1. PbCPH6Br3 [Pm, No. 6]: r2SCAN+SOC hole-band spin splitting 35 meV, linear-in-k valence-band spin-splitting parameter 0.88 eV Å, conduction-band spin-orbit splitting ΔSO 1.66 eV, magnitude of the conduction-band spin splitting 140 meV, k-linear conduction-band spin-splitting coefficient 1.9 eV Å
2. tin niobate [R3m, No. 160]: r2SCAN+SOC hole-band spin splitting 0.00 meV, magnitude of the conduction-band spin splitting 26 meV
3. K3Ag3ZnF8 [R-3m, No. 166]: r2SCAN+SOC hole-band spin splitting 0.00 meV, linear-in-k valence-band spin-splitting parameter 0.00 eV Å, magnitude of the conduction-band spin splitting 0.00 meV, k-linear conduction-band spin-splitting coefficient 0.00 eV Å
4. Na2SbB3O8 [P2_1/c, No. 14]: r2SCAN+SOC hole-band spin splitting 0.00 meV, linear-in-k valence-band spin-splitting parameter 0.00 eV Å, magnitude of the conduction-band spin splitting 0.00 meV, k-linear conduction-band spin-splitting coefficient 0.00 eV Å
5. C28H24N2O2S [C2, No. 5]: r2SCAN+SOC hole-band spin splitting 0.00 meV, magnitude of the conduction-band spin splitting 0.00 meV
6. chloroaniline [Pnma, No. 62]: r2SCAN+SOC hole-band spin splitting 0.00 meV, linear-in-k valence-band spin-splitting parameter 0.00 eV Å, magnitude of the conduction-band spin splitting 0.00 meV, k-linear conduction-band spin-splitting coefficient 0.00 eV Å
7. Rb2Li2GeO4 [P-1]: r2SCAN+SOC hole-band spin splitting 0.00 meV, linear-in-k valence-band spin-splitting parameter 0.00 eV Å, magnitude of the conduction-band spin splitting 0.00 meV, k-linear conduction-band spin-splitting coefficient 0.00 eV Å
8. Hg6Ge2O7 [C2/m, No. 12]: r2SCAN+SOC hole-band spin splitting 0.00 meV, linear-in-k valence-band spin-splitting parameter 0.00 eV Å, magnitude of the conduction-band spin splitting 0.00 meV, k-linear conduction-band spin-splitting coefficient 0.00 eV Å